Simulation summary

We ran r2SCAN+SOC on AgPdZr4 [Cmmm] and found that its conventional cell volume (Z = 2) is 247.8 Å³. When BiRh2Zr2Sb [P-4m2] is calculated with GGA-PBEsol, the conventional cell volume is 125.3 Å³ and the number of formula units Z is 1.